DFT results

Cu4AlP2 in Amm2, No. 38 / r²SCAN+rVV10 / unit-cell volume 2273 Å³ / number of formula units Z 22 / volume per atom 14.76 Å³
CrMn2I6 in C2/m, No. 12 / BEEF-vdW / unit-cell volume 668.5 Å³ / number of atoms in the cell 18 / volume per atom 37.14 Å³
Y2Ag4Ga3Si in Amm2, No. 38 / MACE-MPA-0 (machine-learned potential) / unit-cell volume (20 atoms) 394.8 Å³
Na2La2SbCl5 in I4/mmm / vdW-DF-C09 / unit-cell volume 649.8 Å³ / number of atoms in the cell 20 / volume per atom 32.49 Å³
CeFeCoGe2 in I-4m2 / PBEsol / unit-cell volume (Z = 2) 157.3 Å³
Ga4N2PAs in Pm / PBEsol / unit-cell volume (8 atoms) 128.5 Å³ / volume per atom 16.06 Å³
ScTi2N2 in C2/m, No. 12 / r2SCAN / unit-cell volume (Z = 4) 242.6 Å³
In2Sc3AlN6 in Cm, No. 8 / PET-OMat-S (machine-learned potential) / unit-cell volume (24 atoms) 277.3 Å³
La2CrMnS6 in Fm-3m, No. 225 / PBEsol / unit-cell volume (40 atoms) 766.5 Å³
Hf7NbC2N2 in Pmm2, No. 25 / MACE-MPA-0 (machine-learned potential) / unit-cell volume (Z = 1) 188.5 Å³ / volume per atom 15.71 Å³
BaLuCuSe3 in Pnma / r2SCAN / unit-cell volume 626.2 Å³ / number of atoms in the cell 24 / volume per atom 26.09 Å³
ordered In0.4Al0.6Bi in R3m, No. 160 / PW91 / unit-cell volume (hexagonal axes) 1085 Å³ / number of atoms in the cell 30
PbGe14Si in P3m1, No. 156 / LDA / unit-cell volume 373.9 Å³ / number of formula units Z 1
Zn2SSe in R3m, No. 160 / PBEsol / unit-cell volume (hexagonal axes) 249.1 Å³ / number of formula units Z 3
α-BiB3O6 / rVV10 / unit-cell volume 227.2 Å³ / number of atoms in the cell 20
Pd2MnGa in Fm-3m, No. 225 / MACE-MPA-0 (machine-learned potential) / unit-cell volume (16 atoms) 239.3 Å³ / volume per atom 14.96 Å³
VPdGa2 in P4/mmm / r2SCAN / unit-cell volume (4 atoms) 57.52 Å³ / volume per atom 14.38 Å³
Sr2Ni2Cd in C2/c, No. 15 / PBE / unit-cell volume 478.0 Å³ / number of atoms in the cell 20
ZnPbSi in F-43m, No. 216 / r2SCAN / unit-cell volume (Z = 4) 283.1 Å³ / volume per atom 23.59 Å³
LiNbF3 in R-3, No. 148 / PBE / unit-cell volume (hexagonal axes, Z = 6) 334.1 Å³
Li6CSe in P-6m2 / PBEsol / unit-cell volume (8 atoms) 104.0 Å³ / volume per atom 13.00 Å³
LuCuSe2 in P3m1, No. 156 / r²SCAN+rVV10 / unit-cell volume (Z = 1) 87.56 Å³
SnGe4Si in P3m1, No. 156 / PBEsol / unit-cell volume (6 atoms) 144.8 Å³
NaNbN2 in R-3m, No. 166 / PET-OMAD-S (machine-learned potential) / unit-cell volume (hexagonal axes) 142.1 Å³ / number of formula units Z 3 / volume per atom 11.84 Å³